1. interfacial Al_Ge or Al_Si defect in the Si0.75Ge0.25/Si(001) heterostructure, 0.84×10¹⁴ per cm²: DFT-r2SCAN (remark: the alloy is an ordered stand-in) interface segregation energy E_seg with respect to bulk Si -0.14 eV, E_seg (relative to bulk Si0.75Ge0.25) 0.05 eV
2. Ge(SO3)2 in P2_1/c, monoclinic, F on the O site, site 4e at 0.3 0.72 0.59, in the growth that favours it most: r2SCAN with HSE06 band edges formation energy with the Fermi level at midgap 1.11 eV
3. ordered Al2CSe0.5S0.5 in I-4, tetragonal: DFT-r2SCAN powder SHG coefficient 8.85 pm/V, largest second-harmonic generation d coefficient for all-parallel polarisations 12.1 pm/V, Miller coefficient 0.059 pm/V
4. Hf5Pt3 in P-4m2, tetragonal, +3% uniaxial strain along [001], other dimensions held: DFT-r2SCAN frequency of the lowest Γ-point optical mode (negative values denote imaginary frequencies) 52.72 cm⁻¹